Within DFT-r2SCAN, Ca2CrPt4Ge3 (P-4m2) is found to have a fractional change in magnetic moment per fractional change in volume of 0.66 and a bulk modulus of 114 GPa.

Within r2SCAN+U, AlMnO6Te (C2/c, #15) is found to have a fractional change in magnetic moment per fractional change in volume of 0.34 and a bulk modulus of 160 GPa.

Within DFT-r2SCAN, FeIr9Zr2 (P4/mmm, #123) is found to have a fractional change in magnetic moment per fractional change in volume of 0.74 and a bulk modulus of 294 GPa.

Within r2SCAN+U, VSb3(PO4)4 (Pm) is found to have a fractional change in magnetic moment per fractional change in volume of 0.11 and a bulk modulus of 37.1 GPa.